S<sub>2</sub>SeSiY<sub>4</sub> (space group #10) was studied in HSE06 hybrid DFT, where its theoretical energy gap equals 0.00 eV.
In<sub>2</sub>Pt<sub>5</sub>Rh (space group #55) was studied in r2SCAN meta-GGA, where its average net Bader charge per Rh atom equals -0.09 e, its average net Bader charge per Pt atom equals -0.42 e and its average net Bader charge per In atom equals 1.10 e.
Within r2SCAN+rVV10, C<sub>11</sub>H<sub>15</sub>NO<sub>4</sub> (space group #4) is found to have an average net Bader charge per C atom of 0.32 e, an average net Bader charge per H atom of 0.16 e, an average net Bader charge per O atom of -1.22 e and an average net Bader charge per N atom of -1.14 e.
Within r2SCAN+U, Rb2U3MoO12 (space group C2/m) is found to have a mean Mo spin magnetic moment including the spin polarization it induces of 2 μB.
FeRbSe<sub>3</sub>Ta (space group #11) was studied in r2SCAN meta-GGA, where its theoretical energy gap equals 0.15 eV.
Within PET-OMat-S (machine-learned potential), HfIr<sub>4</sub>TiZn<sub>2</sub> (space group #107) is found to have a volume of 15.1 Å³/atom.
TaNi2Mo8 (space group C2/m) was studied in r2SCAN meta-GGA, where its average nearest-neighbor distance at the 8-coordinate Ni site equals 2.675 Å.
Within r2SCAN+rVV10, C<sub>20</sub>H<sub>13</sub>Br<sub>2</sub>P (space group #2) is found to have an electron DOS effective mass of 3.1 m_0, a conduction-band effective DOS at 300 K of 1.4e+20 per cm³, an energy distance from the lowest conduction band to the next of 0.12 eV, a m<sub>h</sub> of 10 m_0, an effective hole mass for density of states calculations of 7.3 m_0 and a N<sub>v</sub> at 300 K of 4.9e+20 per cm³.
BCuNi<sub>2</sub> (space group #12) was studied in r2SCAN meta-GGA, where its volume equals 9.5 Å³/atom.
GaNi<sub>6</sub>V<sub>3</sub> (space group #11) was studied in r2SCAN meta-GGA, where its average net Bader charge per V atom equals 0.88 e, its average net Bader charge per Ni atom equals -0.50 e and its average net Bader charge per Ga atom equals 0.33 e.
In<sub>2</sub>Se<sub>5</sub> (space group #87) was studied in GGA-PBEsol, where its average electronic part of the relative permittivity equals 11.41 and its orientationally averaged refractive index in the long-wavelength limit equals 3.377.
Within r2SCAN meta-GGA, Ni<sub>2</sub>PdSb (space group #59) is found to have a σ<sub>abs</sub>/V for a small spherical nanoparticle in water at λ = 400–700 nm of 19 μm²/μm³ and a σ<sub>abs</sub>/V for a small spherical nanoparticle in water at λ = 700–1350 nm of 7.3 μm²/μm³.